Computed values

At the r²SCAN level, Hf6InBi in Pm-3 shows a logarithmic derivative of the magnetic moment with respect to volume of 1.68 and a K of 111 GPa.
According to r²SCAN, monoclinic CoIrNi<sub>2</sub> in P2/m, #10 has a logarithmic derivative of the magnetic moment with respect to volume of 1.03 and a K of 244 GPa.
At the r2SCAN+rVV10 level, monoclinic GeMnTe<sub>4</sub> in P2/m, #10 shows a logarithmic derivative of the magnetic moment with respect to volume of 0.35 and a K of 30.2 GPa.
According to r2SCAN+U, tetragonal FeO<sub>6</sub>Ru<sub>2</sub> in P4<sub>2</sub>/mnm, #136 has a logarithmic derivative of the magnetic moment with respect to volume of 0.83 and a K of 230 GPa.
According to r²SCAN, orthorhombic BiTi<sub>2</sub>Zr in Cmcm, #63 has a logarithmic derivative of the magnetic moment with respect to volume of 1.53 and a K of 106 GPa.
At the r²SCAN level, YbBO3 in R-3c shows a logarithmic derivative of the magnetic moment with respect to volume of 0.03 and a K of 147 GPa.
According to r²SCAN, monoclinic AgFeLa<sub>3</sub> in C2/m, #12 has a logarithmic derivative of the magnetic moment with respect to volume of 1.04 and a K of 33.3 GPa.
According to r²SCAN, tetragonal AgPd<sub>8</sub> in I4/mmm, #139 has a logarithmic derivative of the magnetic moment with respect to volume of 10.4 and a K of 167 GPa.
At the r²SCAN level, orthorhombic InLa<sub>2</sub>Sn in Amm2, #38 shows a logarithmic derivative of the magnetic moment with respect to volume of 0.12 and a K of 54.3 GPa.
At the r²SCAN level, Fe2Co3Si in Cmmm shows a logarithmic derivative of the magnetic moment with respect to volume of 0.46 and a K of 207 GPa.
At the r2SCAN+rVV10 level, monoclinic Al<sub>2</sub>I<sub>2</sub>La<sub>3</sub> in C2/m, #12 shows a logarithmic derivative of the magnetic moment with respect to volume of 1.73 and a K of 40.7 GPa.
At the r²SCAN level, tetragonal CrGa<sub>2</sub>MgRh<sub>4</sub> in P4/mmm, #123 shows a logarithmic derivative of the magnetic moment with respect to volume of 0.96 and a K of 190 GPa.
At the r²SCAN level, GdSn3 in Pm-3m shows a logarithmic derivative of the magnetic moment with respect to volume of 0.04 and a K of 62.7 GPa.
At the r²SCAN level, η-Fe<sub>2</sub>OTi<sub>4</sub> shows a logarithmic derivative of the magnetic moment with respect to volume of 2.54 and a K of 159 GPa.
At the r²SCAN level, cubic GePtV<sub>6</sub> in Pm-3, #200 shows a logarithmic derivative of the magnetic moment with respect to volume of 19.0 and a K of 163 GPa.
According to r²SCAN, tetragonal Mn<sub>12</sub>Nd in I-4m2, #119 (remark: 4f moments left out) has a logarithmic derivative of the magnetic moment with respect to volume of 0.67 and a K of 64.5 GPa.
According to r²SCAN, rhombohedral Cu<sub>6</sub>ScTi<sub>2</sub> in R-3m, #166 has a logarithmic derivative of the magnetic moment with respect to volume of 1.84 and a K of 122 GPa.
According to r²SCAN, cubic Fe<sub>2</sub>NbRu in F-43m, #216 has a logarithmic derivative of the magnetic moment with respect to volume of 1.00 and a K of 208 GPa.
At the r²SCAN level, tetragonal Pt<sub>5</sub>Rh<sub>3</sub> in P4/mmm, #123 shows a logarithmic derivative of the magnetic moment with respect to volume of 4.67 and a K of 253 GPa.
At the r²SCAN level, Nb4Cr3Ru in Pmmm shows a logarithmic derivative of the magnetic moment with respect to volume of 4.99 and a K of 204 GPa.
According to r²SCAN, hexagonal CrPd<sub>5</sub> in P-62m, #189 has a logarithmic derivative of the magnetic moment with respect to volume of 0.70 and a K of 169 GPa.
At the r²SCAN level, tetragonal CoIr<sub>4</sub>La<sub>2</sub>P<sub>3</sub> in P-4m2, #115 shows a logarithmic derivative of the magnetic moment with respect to volume of 0.30 and a K of 187 GPa.
According to r²SCAN, monoclinic As<sub>4</sub>Co<sub>3</sub>Rh in Pm, #6 has a logarithmic derivative of the magnetic moment with respect to volume of 2.39 and a K of 160 GPa.
At the r²SCAN level, orthorhombic CaMg<sub>6</sub>Y<sub>5</sub> in Immm, #71 shows a logarithmic derivative of the magnetic moment with respect to volume of 0.36 and a K of 41.1 GPa.
According to r²SCAN, orthorhombic B<sub>4</sub>Mn<sub>2</sub>Ti in Immm, #71 has a logarithmic derivative of the magnetic moment with respect to volume of 1.35 and a K of 238 GPa.
According to r²SCAN, Bi5Nb2O12 in C2/m has a logarithmic derivative of the magnetic moment with respect to volume of 0.08 and a K of 96.5 GPa.
At the r²SCAN level, Y2TaPt4Ga3 in P-4m2 shows a logarithmic derivative of the magnetic moment with respect to volume of 5.41 and a K of 149 GPa.
According to r²SCAN, monoclinic F<sub>3</sub>O<sub>2</sub>Pt<sub>2</sub> in C2/c, #15 has a logarithmic derivative of the magnetic moment with respect to volume of 0.38 and a K of 118 GPa.
At the r²SCAN level, hexagonal Bi<sub>2</sub>CrHf<sub>6</sub> in P-62m, #189 shows a logarithmic derivative of the magnetic moment with respect to volume of 2.03 and a K of 104 GPa.
According to r²SCAN, tetragonal GdGeTi in P4/nmm, #129 has a logarithmic derivative of the magnetic moment with respect to volume of 0.14 and a K of 86.2 GPa.
According to r²SCAN, M-O<sub>4</sub>TaYb has a logarithmic derivative of the magnetic moment with respect to volume of 0.01 and a K of 167 GPa.
According to r²SCAN, Er6Mn23 in Fm-3m (remark: 4f moments left out) has a logarithmic derivative of the magnetic moment with respect to volume of 0.64 and a K of 70.0 GPa.